{"formula": "half-Heusler TiNiSb", "xc": "r2SCAN+SOC", "orbital magnetic moment of titanium with spins along [1 −1 1] [μ_B]": -0.004, "orbital magnetic moment of nickel with spins along [1 −1 1] [μ_B]": 0.003, "orbital magnetic moment of titanium with spins along [110] [μ_B]": -0.002, "orbital magnetic moment of nickel with spins along [110] [μ_B]": 0.002}
{"formula": "Ag2ZrF7", "sg": "C2/c", "xc": "r2SCAN+SOC", "silver orbital moment m_orb for the [1 0 −0.18] spin direction [μ_B]": 0.023, "μ_orb of Ag (spins ∥ b) [μ_B]": 0.084}
{"formula": "La2Co2Sn", "sg": "C2/c", "xc": "r2SCAN+SOC", "μ_orb of La (spins ∥ b) [μ_B]": -0.001, "μ_orb of Co (spins ∥ b) [μ_B]": 0.085}
{"formula": "Na2Cu2TeO6", "sg": "C2/m", "xc": "r2SCAN+SOC", "copper orbital moment m_orb for the [−0.14 1 −0.12] spin direction [μ_B]": 0.026, "copper orbital moment m_orb for the [1 0.07 0.82] spin direction [μ_B]": 0.026}